Compound  Symmetry  Theory  Result
orthorhombic V<sub>3</sub>F<sub>10</sub>  No. 51  r2SCAN+U  plasma frequency 1.08 eV; √⟨v_F²⟩ 1.51 ×10⁵ m/s; ρλ 67.2 ×10⁻¹⁶ Ω m²; lowest free-carrier plasma energy 0.18 eV; highest plasma frequency ω<sub>p</sub> in any direction 1.60 eV; product of bulk resistivity and mean free path (ρ<sub>0λ</sub>) along the optimal axis 31.7 ×10⁻¹⁶ Ω m²
monoclinic InSn  No. 11  r2SCAN meta-GGA  bulk modulus K 47 GPa
tetragonal V<sub>2</sub>MoCo  No. 123  r2SCAN meta-GGA  interband contribution to ε<sub>2</sub> at 0.5 eV 61; interband contribution to ε<sub>2</sub> at 0.75 eV 42; interband contribution to ε<sub>2</sub> at 1 eV 59; interband contribution to ε<sub>2</sub> at 1.25 eV 58; interband contribution to ε<sub>2</sub> at 1.5 eV 45; interband contribution to ε<sub>2</sub> at 2 eV 39
orthorhombic CsVOF<sub>3</sub>  No. 55  r2SCAN+U  formation enthalpy -3.0 eV atom⁻¹